{"compound": "Hf3Co3GeSi2", "space_group": "P-6", "method": "PBEsol", "total magnetic moment [μB per formula unit]": 0.17}
{"compound": "dibismuth trimolybdenum dodecaoxide (Bi2Mo3O12)", "space_group": "No. 81", "method": "r²SCAN+rVV10", "total magnetic moment [μB per formula unit]": 0.00}
{"compound": "In4Rh5Li", "space_group": "No. 12", "method": "r2SCAN", "total magnetic moment [μB per formula unit]": 0.00}
{"compound": "Sn2Ti3O10", "space_group": "No. 1", "method": "r2SCAN", "total magnetic moment [μB per formula unit]": 0.00}
{"compound": "manganese niobate (MnNb2O6)", "space_group": "No. 12", "method": "r²SCAN+U", "total magnetic moment [μB per formula unit]": 0.00}
{"compound": "Sn2WSe2", "space_group": "P63/mmc", "method": "rev-vdW-DF2", "total magnetic moment [μB per formula unit]": 0.00}
{"compound": "C30H15IN9", "space_group": "No. 1", "method": "r²SCAN+D3(BJ)", "remark": "another spin order may be lower", "total magnetic moment [μB per formula unit]": 1.00}
{"compound": "sodium periodate (NaIO4)", "space_group": "No. 14", "method": "HSE06", "total magnetic moment [μB per formula unit]": 0.00}
{"compound": "Ge2TeSe", "space_group": "No. 166", "method": "HSE06", "total magnetic moment [μB per formula unit]": 0.00}
{"compound": "MnI2", "space_group": "P-3m1", "method": "PBE+U", "total magnetic moment [μB per formula unit]": 5.00}
{"compound": "FeBa3SbO7", "space_group": "No. 107", "method": "r2SCAN", "total magnetic moment [μB per formula unit]": 0.00}
{"compound": "ZnLa2O4", "space_group": "No. 138", "method": "HSE06", "total magnetic moment [μB per formula unit]": 0.00}
{"compound": "Mg4Pt2H", "space_group": "I-42m", "method": "PBEsol", "total magnetic moment [μB per formula unit]": 0.00}
{"compound": "Ni9PtMn2", "space_group": "No. 164", "method": "r2SCAN", "remark": "another spin order may be lower", "total magnetic moment [μB per formula unit]": 14.41}
{"compound": "tetragonal germanium disulfide", "space_group": "No. 122", "method": "vdW-DF-cx", "total magnetic moment [μB per formula unit]": 0.00}
{"compound": "NiFeZr6", "space_group": "No. 139", "method": "WC", "total magnetic moment [μB per formula unit]": 0.46}
{"compound": "Cu3Pd4Li3", "space_group": "No. 187", "method": "r2SCAN", "total magnetic moment [μB per formula unit]": 0.00}
{"compound": "GaPd2Ca", "space_group": "No. 62", "method": "revTPSS", "total magnetic moment [μB per formula unit]": 0.00}
{"compound": "PtNiF6", "space_group": "No. 148", "method": "BLYP", "total magnetic moment [μB per formula unit]": 2.0}
{"compound": "bismuth scandate (BiScO3)", "space_group": "No. 161", "method": "r2SCAN", "total magnetic moment [μB per formula unit]": 0.00}
{"compound": "NiRhMnHf", "space_group": "No. 216", "method": "PBEsol", "remark": "another spin order may be lower", "total magnetic moment [μB per formula unit]": 4.16}
{"compound": "Ti2ZrHfP2", "space_group": "No. 26", "method": "r2SCAN", "remark": "the magnetic order is undecided", "total magnetic moment [μB per formula unit]": 0.52}
{"compound": "Al4As2Se3", "space_group": "No. 141", "method": "r²SCAN+rVV10", "total magnetic moment [μB per formula unit]": 0.00}
{"compound": "PdNa2H4", "space_group": "No. 139", "method": "r²SCAN+rVV10", "total magnetic moment [μB per formula unit]": 0.00}
{"compound": "Zn4SbBr5", "space_group": "No. 25", "method": "r²SCAN+rVV10", "total magnetic moment [μB per formula unit]": 0.00}
{"compound": "ZnLi2Si", "space_group": "No. 216", "method": "r2SCAN", "total magnetic moment [μB per formula unit]": 0.00}
{"compound": "PtCoMg4Ba2", "space_group": "No. 6", "method": "HSE06", "remark": "another spin order may be lower", "total magnetic moment [μB per formula unit]": 1.65}
{"compound": "Ga2AuNiTe4", "space_group": "No. 82", "method": "r²SCAN+rVV10", "total magnetic moment [μB per formula unit]": 0.00}
{"compound": "Cd8PdV3", "space_group": "No. 123", "method": "optB86b-vdW", "remark": "not the ground state", "total magnetic moment [μB per formula unit]": 8.56}
{"compound": "Ru2WSi", "space_group": "I4/mmm", "method": "r2SCAN", "total magnetic moment [μB per formula unit]": 1.51}
{"compound": "TcCs2Br5", "space_group": "No. 123", "method": "r²SCAN+rVV10", "total magnetic moment [μB per formula unit]": 0.00}
{"compound": "Ga4PdCr6", "space_group": "No. 36", "method": "r2SCAN", "total magnetic moment [μB per formula unit]": 0.00}